DFT results

Q: What does r²SCAN+U+rVV10 give for KCaCrBr6 [P-31c]?
A: The valence-band effective DOS at 300 K is 8.7e+20 cm^-3, the separation of the two highest valence bands in the VBM spin channel is 0.00 eV and the magnitude of the VBM offset between spin channels is 0.07 eV.

Q: What does DFT-PBEsol give for Sr3FeNb2O9 [P-3m1]?
A: The total magnetic moment per atom is 0.27 μB per atom.